Calculated properties

1. Ba3SrMo2O9 (barium strontium molybdenum oxide) [P-3m1]: r2SCAN+U effective mass of conduction electrons within the a–b plane 1.3 mₑ, electron effective mass along [001] 1.3 mₑ
2. Ti16C5N3 [Cm]: r2SCAN electronic DOS at the Fermi energy 0.63 per eV per atom